Computed values

With r2SCAN+U, we obtain for MoLiO2 [I41/amd] a m_net per magnetic atom (spins free to rotate) of 0.00 μ_B.